Within r2SCAN+U, SrLaFeVO6 in P1 is found to have an energy above hull of 34 meV/atom and a density of 6.01 g/cm³.

Na5CuO4 in P4/nmm was studied in r2SCAN, where its energy above hull equals 50 meV/atom, its cohesive energy equals 3.33 eV/atom and its density equals 3.34 g/cm³.

Within r2SCAN+rVV10, BiN2F5 in Immm is found to have an energy above hull of 62 meV/atom, a cohesive energy of 3.54 eV/atom, a density of 4.04 g/cm³ and a formation energy with spin-orbit coupling of -1.408 eV/atom.

In the lab, AgFeO2 (R-3m) shows a density of 6.39 g/cm³ (delafossite, single crystal, Berman balance in toluene). delafossite silver iron oxide in R-3m was studied in r2SCAN+U, where its energy above hull equals 0.0 meV/atom and its density equals 6.51 g/cm³.

Within r2SCAN+rVV10, NaHgScCl6 in P-31c is found to have an energy above hull of 20 meV/atom, a cohesive energy of 3.41 eV/atom, a density of 3.54 g/cm³ and a formation energy with spin-orbit coupling of -1.853 eV/atom.

Within r2SCAN, RaRuTeO6 in P312 is found to have an energy above hull of 0.0 meV/atom, a cohesive energy of 4.69 eV/atom, a density of 6.36 g/cm³ and a formation energy with spin-orbit coupling of -1.671 eV/atom.

Within r2SCAN+rVV10, C20H28N2O10 in P-1 is found to have an energy above hull of 122 meV/atom, a cohesive energy of 4.77 eV/atom and a density of 1.51 g/cm³.

Within r2SCAN+rVV10, Tl3La2BiSe6 in C2/m is found to have an energy above hull of 5 meV/atom, a cohesive energy of 4.12 eV/atom, a density of 7.03 g/cm³ and a formation energy with spin-orbit coupling of -1.199 eV/atom.